Calculated properties

- Sr2NCl in R-3m: DFT (r2SCAN) enthalpy of formation -1.68 eV atom⁻¹
- Ti4NbN in C2/c: DFT (r2SCAN) Nb-site Vzz 5.73 ×10²¹ V/m², EFG asymmetry parameter η at the Nb site 0.14, size of the Nb NMR quadrupolar coupling CQ 44.3 MHz, highest NQR transition frequency for Nb 7.37 MHz, N-site Vzz 1.34 ×10²¹ V/m², EFG asymmetry parameter η at the N site 0.12